r²SCAN+rVV10 predicts that ZnS2O6·6H2O [P-1, No. 2] has a Zn-site Vzz of -1.01 ×10²¹ V/m², an electric field gradient asymmetry η at the zinc nucleus of 0.43, an unsigned quadrupole coupling constant (QCC) of Zn of 2.97 MHz, a highest-frequency Zn NQR line of 0.861 MHz, a S-site Vzz of -0.64 ×10²¹ V/m² and an electric field gradient asymmetry η at the sulfur nucleus of 0.34. PBEsol gives TiCo3Ni2 [Amm2, No. 38] (with the lattice vectors of FeCo3Ni2) a magnetization M of 0.51 μB/atom. r2SCAN gives V4GaAsN2 [P-6m2, No. 187] an interband contribution to ε2 at 3 eV of 15 and an interband contribution to ε2 at 5 eV of 13. r²SCAN+rVV10 with HSE06 band edges gives F on Se's site in K2ThSeS2 [C2/m] (in the growth that favours it most) (remark: further charges may be stable) an E_form at the VBM (q = +1) of -1.96 eV. r²SCAN with HSE06 band edges gives a C-on-N substitution in cubic magnesium nitride (on the 8a site, fractional coordinates 0, 0, 0) an emission FWHM at 300 K for hole capture in charge state -1 of 0.49 eV. r2SCAN gives HfZrRhIr [F-43m] a mean atoms-in-molecules (AIM) basin volume for Hf of 13.1 Å³, a mean atoms-in-molecules (AIM) basin volume for Zr of 12.8 Å³, a mean atoms-in-molecules (AIM) basin volume for Rh of 20.2 Å³ and a mean atoms-in-molecules (AIM) basin volume for Ir of 24.1 Å³. r2SCAN gives Y5RhPd4 [P4/mmm, No. 123] an interband contribution to ε2 at 3 eV of 6.0 and an interband contribution to ε2 at 5 eV of 9.7. AM05 gives CaZn2Ga [R-3m, No. 166] a D(E) averaged from about 0.2 eV below to about 0.2 eV above EF of 0.436 states/eV per atom. MS-B86bl gives BaMnRhP2 [I-4m2, No. 119] a heat of formation of -0.84 eV/atom. PBEsol gives BaHCl2 [P2/m, No. 10] an εs of 8.3. r2SCAN predicts that Ag2Au3Zn2 [Immm, No. 71] has a Bader partial charge averaged over Ag sites of 0.09 e, a Bader partial charge averaged over Au sites of -0.39 e and a Bader partial charge averaged over Zn sites of 0.50 e. r²SCAN+rVV10 predicts that C10H14B2Cl4N2O4Pt [P-1] has an unsigned quadrupole coupling constant (QCC) of B of 2.89 MHz and a highest-frequency B NQR line of 1.46 MHz.